Calculations on BaCuB2O5 (space group #5) with r²SCAN (remark: the magnetic order is undecided) yield a magnetic moment per formula unit of 1.00 μB.

Calculations on FeSnF5 (space group #2) with GGA-PBE yield a net magnetic moment of 0.00 μB per formula unit.

Calculations on YCoSn (space group C2/m) with r²SCAN yield a total magnetic moment per formula unit of 0.00 μB.

Calculations on cubic potassium trifluoromanganate with r²SCAN0 (remark: in its own antiferromagnetic order) yield a net magnetic moment of 0.00 μB/formula unit.

With r²SCAN, we obtain for ScCu4In (space group #216) a net moment m per formula unit of 0.00 μ_B.

With PBEsol+SOC, we obtain for Hf6MnAsP (space group #174) (remark: another spin order may be lower) a magnetic moment of 1.07 μB/formula unit.

Calculations on Li2US3 (space group #12) with HSE12 yield a net magnetic moment of 2.00 μB per formula unit.

With GGA-PBEsol, we obtain for NiAg (space group #166) a magnetic moment of 0.28 μB per formula unit.